Formula; Space group; Case; Functional; Result
YAuO2; P2/c, #13; wavelength: 193; HSE06 with independent particles; "HSE06 absorption coefficient at 193 nm 64.59 per μm; HSE06 high-frequency dielectric constant in the independent-particle approximation 5.22"
calcite-type ferric borate; R-3c, #167; wavelength: 193; HSE06 with independent particles; "HSE06 absorption coefficient at 193 nm 36.91 per μm; HSE06 high-frequency dielectric constant in the independent-particle approximation 3.95; Abbe number from the HSE06 band structure 17.8"